Computed values

Formula, Space group, Case, Functional, Result, experiment
W2RhAl5, No. 123, -, DFT (PBEsol), calculated density 8.523 g/cm^3; avg. NN distance r_NN 2.690 Å; cell parameter a 3.804 Å; unit cell dimension c 8.152 Å; mean bond length between the Rh site and its 12 nearest neighbours 2.721 Å, -
GdCr2B6, No. 71, -, r2SCAN meta-GGA, calculated density 6.56 g/cm^3; energy above the convex hull of competing phases 7 meV per atom; atomization energy per atom 5.89 eV/atom; density of states at the Fermi energy 0.33 per eV per atom, -
FeRuSb, F-43m, -, r2SCAN meta-GGA, calculated density 8.54 g/cm^3; energy above the convex hull of competing phases 132 meV per atom; atomization energy per atom 4.51 eV/atom; density of states at the Fermi energy 0.29 per eV per atom, -
BaSrCl4, No. 26, -, r²SCAN+rVV10, calculated density 3.74 g/cm^3; energy above the convex hull of competing phases 8 meV per atom; atomization energy per atom 4.55 eV/atom, -
Tl3AlF6, No. 87, -, DFT (PBE), calculated density 6.84 g/cm^3; energy above the convex hull of competing phases -8 meV per atom; atomization energy per atom 4.14 eV/atom, -
Ba2CoRuO6, No. 164, -, r²SCAN+U, calculated density 6.30 g/cm^3; energy above the convex hull of competing phases 27 meV per atom, -
In4Sn, No. 156, -, r²SCAN+rVV10, calculated density 7.41 g/cm^3; atomization energy per atom 2.77 eV/atom; density of states at the Fermi energy 0.44 per eV per atom, -
CdZnCl4, No. 13, -, r²SCAN+rVV10, calculated density 3.87 g/cm^3; energy above the convex hull of competing phases 18 meV per atom; atomization energy per atom 2.78 eV/atom, -
Ca4Au5Ge3, No. 8, -, r2SCAN meta-GGA, calculated density 8.83 g/cm^3; energy above the convex hull of competing phases 2 meV per atom; atomization energy per atom 3.87 eV/atom; density of states at the Fermi energy 0.35 per eV per atom, -
C, No. 227, uniaxial strain ∥ [001]: -0.8%, DFT (PBEsol), calculated density 3.585 g/cm^3; avg. NN distance r_NN 1.535 Å; minimum first-shell distance around C 1.535 Å; longest center-to-vertex distance in the C coordination polyhedron 1.535 Å; average strain perpendicular to the loading direction 0.097 %, "unstrained C (diamond, Fd-3m): density 3.513 g/cm³ (theoretical density)"
LiBF4, C2221, -, r2SCAN meta-GGA, calculated density 2.01 g/cm^3; energy above the convex hull of competing phases 6 meV per atom; atomization energy per atom 5.05 eV/atom, LiBF4 (P3121): density 1.967 g/cm³
K3In7Cl10, No. 1, -, r²SCAN+rVV10, calculated density 3.32 g/cm^3; atomization energy per atom 3.05 eV/atom, -
Hf2Re3N2, No. 139, -, r2SCAN meta-GGA, calculated density 17.21 g/cm^3; atomization energy per atom 7.47 eV/atom; density of states at the Fermi energy 0.262 per eV per atom, -
CaBePF, No. 129, -, r2SCAN meta-GGA, calculated density 2.82 g/cm^3; energy above the convex hull of competing phases -8 meV per atom; atomization energy per atom 4.67 eV/atom, -
ReGa3, No. 65, -, r2SCAN meta-GGA, calculated density 9.03 g/cm^3; energy above the convex hull of competing phases 152 meV per atom; atomization energy per atom 4.00 eV/atom; density of states at the Fermi energy 0.35 per eV per atom, -
NiO, Fm-3m, -, r²SCAN+rVV10, calculated density 6.94 g/cm^3; atomization energy per atom 5.09 eV/atom, "density 6.8 g/cm³ (crystallised), cohesive energy 219 kcal/mol"
BN, F-43m, +2.4% uniaxial strain along [110], DFT (PBEsol), calculated density 3.456 g/cm^3; avg. NN distance r_NN 1.559 Å; minimum first-shell distance around B 1.559 Å; longest center-to-vertex distance in the B coordination polyhedron 1.582 Å; average strain perpendicular to the loading direction -0.269 %, "unstrained BN (cubic, F-43m): density 3.47 g/cm³ (298 K)"
Rb2PdSb2, Cmcm, no spin, r²SCAN+rVV10, calculated density 4.73 g/cm^3; atomization energy per atom 2.78 eV/atom; density of states at the Fermi energy 0.418 per eV per atom, -
CuHgAlBr6, No. 5, -, r²SCAN+D4, calculated density 4.66 g/cm^3; energy above the convex hull of competing phases 15 meV per atom, -
Ti2BeP, Pmn21, -, r2SCAN meta-GGA, calculated density 4.31 g/cm^3; energy above the convex hull of competing phases -20 meV per atom; atomization energy per atom 5.07 eV/atom; density of states at the Fermi energy 0.51 per eV per atom, -
CePtSi, No. 187, -, DFT (PBE), calculated density 9.75 g/cm^3; energy above the convex hull of competing phases 11 meV per atom; atomization energy per atom 5.91 eV/atom; density of states at the Fermi energy 1.33 per eV per atom, -
TlMnO(OH)3, No. 2, -, r²SCAN+U+rVV10, calculated density 6.00 g/cm^3, -
CsFeSiO4, No. 216, -, DFT (PBE), calculated density 3.49 g/cm^3; energy above the convex hull of competing phases 15 meV per atom; atomization energy per atom 5.31 eV/atom, -
gamma-LiAlO2, -, -, r2SCAN meta-GGA, calculated density 2.63 g/cm^3; energy above the convex hull of competing phases 11 meV per atom; atomization energy per atom 5.67 eV/atom, density 2.55 g/cm³ (γ)
TiFeH3, No. 63, -, r2SCAN meta-GGA, calculated density 5.11 g/cm^3; energy above the convex hull of competing phases 93 meV per atom; atomization energy per atom 3.50 eV/atom; density of states at the Fermi energy 0.29 per eV per atom, -
ZrTiBr, No. 164, -, rev-vdW-DF2, calculated density 5.58 g/cm^3; energy above the convex hull of competing phases 169 meV per atom; density of states at the Fermi energy 1.06 per eV per atom, -
SnMo6S8, R-3, -, r2SCAN meta-GGA, calculated density 5.57 g/cm^3; energy above the convex hull of competing phases 29 meV per atom; atomization energy per atom 4.80 eV/atom; density of states at the Fermi energy 0.70 per eV per atom, -
Cs2ZnO2, P21/c, -, r2SCAN meta-GGA, calculated density 4.95 g/cm^3; energy above the convex hull of competing phases 40 meV per atom; atomization energy per atom 3.10 eV/atom, -
NbNi5Ga4, No. 194, -, r2SCAN meta-GGA, calculated density 8.82 g/cm^3; energy above the convex hull of competing phases 33 meV per atom; atomization energy per atom 4.47 eV/atom; density of states at the Fermi energy 0.68 per eV per atom, -
LaPdGe, No. 194, -, DFT (PBE), calculated density 7.54 g/cm^3; energy above the convex hull of competing phases 38 meV per atom; atomization energy per atom 4.81 eV/atom; density of states at the Fermi energy 1.19 per eV per atom, -
Zr5TiO2, No. 17, -, r2SCAN meta-GGA, calculated density 6.46 g/cm^3; energy above the convex hull of competing phases 39 meV per atom; atomization energy per atom 6.34 eV/atom; density of states at the Fermi energy 0.72 per eV per atom, -
Ti2HgC, No. 194, -, r2SCAN meta-GGA, calculated density 8.70 g/cm^3; atomization energy per atom 5.04 eV/atom; density of states at the Fermi energy 0.43 per eV per atom, -